formula & space group & case & functional & remark & result & lab value \\
\hline
SeS & P212121 & P substituting for S (site 2 of 2), 1 in 16 & HSE06+D3(BJ) & doubtful & calculated largest energy gap near the Fermi level 0.920 eV & - \\
potassium bismuth titanium telluride (K3Bi2TiTe6) & No. 12 & - & r²SCAN+rVV10 & - & 300 K effective density of valence-band states NV 3.8e+19 per cm³; VB1–VB2 splitting in the spin channel of the VBM 0.86 eV; energy distance to the opposite-spin VBM 0.84 eV & - \\
intermetallic Ca2Pt2Al & No. 71 & - & GGA-PBEsol & - & volume per atom 20.8 Å³ per atom & - \\
cadmium zinc telluride (Cd2Zn3Te5) & No. 160 & - & TASK & - & CBM effective mass 0.14 mₑ & - \\
BaLuCo4O7 & Pna21 & - & r²SCAN+U & - & hole effective mass along the c axis 9.9 mₑ; mh* (∥ b) 14 mₑ; hole effective mass along a 19 mₑ & - \\
titanium technetium antimonide (TiTc2Sb) & No. 225 & - & r²SCAN+rVV10 & - & ωp,mid/ωp,max (principal values) 1; flat-surface solar absorptance 50 %; visible light transmission (VLT) at 10 nm film thickness 14 %; negative of the ratio of the real to the imaginary part of the permittivity at 633 nm 0.00; R(633 nm) 50 %; absolute reflectance anisotropy between polarizations at 633 nm 0 points & - \\
intermetallic Hf2FeRu & No. 123 & - & r²SCAN & - & stiffness matrix element C11 363 GPa; stiffness matrix element C12 93.3 GPa; stiffness matrix element C13 91.0 GPa; stiffness matrix element C33 366 GPa; stiffness matrix element C44 75.0 GPa; stiffness matrix element C66 81.3 GPa & - \\
MgCd4S5 & I-4 & Ni on Mg's site & r²SCAN+rVV10 with HSE06 band edges & - & luminescence band width at room temperature for capture of an electron by the defect with charge +1 0.33 eV & - \\
intermetallic YZrNi10 & No. 47 & - & r²SCAN & - & electric field gradient Vzz at Y 7.03 ×10²¹ V/m²; ηQ(Y) 0.02; electric field gradient Vzz at Zr 9.54 ×10²¹ V/m²; ηQ(Zr) 0.06; unsigned quadrupole coupling constant (QCC) of Zr 40.6 MHz; maximum zirconium nuclear quadrupole resonance (NQR) frequency 12.2 MHz & - \\
SrLaAsS & No. 160 & - & vdW-DF-cx & without LO-TO splitting & maximum zone-center phonon frequency (no LO-TO splitting) 213 cm^-1 & - \\
intermetallic Sr3PdSn3Bi2 & No. 189 & - & r²SCAN+rVV10 & - & calculated bandgap 0.00 eV & - \\
wurtzite CdS & - & - & r²SCAN+rVV10 & - & axial thermal expansivity (1/a)(da/dT) at room temperature 3.2 ppm/K; linear thermal expansion coefficient αb at room temperature 3.2 ppm/K; coefficient of thermal expansion (CTE) in the c direction at room temperature 2.3 ppm/K & linear thermal expansion coefficient 4 10⁻⁶/K (in the basal plane, 298 K), linear thermal expansion coefficient 4 10⁻⁶/K (along c, 293 K) \\